First-principles data

Er2Ru3Si5 (space group Ibam) by DFT-r2SCAN => E_hull 0.0 meV per atom, N(E_F) 0.15 per eV per atom, unrenormalised electronic heat capacity coefficient 3.4 mJ/(mol K²), density ρ 8.09 g/cc
ScNb2Si (space group P4/mmm), keeping the ScNb2Al lattice by PBEsol+DMFT => Sommerfeld coefficient γ 9.096 mJ/(mol K²)